Calculated properties

Formula	Case	Theory	Remark	Pair binding energy (isolated defects minus complex) for La(Hf)^{×} + Si(Hf)^{•} → (La(Hf)-Si(Hf))^{•} [eV]
ferroelectric orthorhombic HfO2	substitutional La impurity at the Hf site neighboring a substitutional Si impurity at the Hf site	r²SCAN	the host may rearrange around La_Hf–Si_Hf(+1)	0.75